Computed values

PBEsol predicts that LiMg6Ga3 (P63mc) has a volume of the unit cell of 401.2 Å³ and a number of atoms in the cell of 20.
r2SCAN+U predicts that MgFe3(P2O7)2 (P21/c) has a volume of the unit cell (Z = 2) of 478.7 Å³.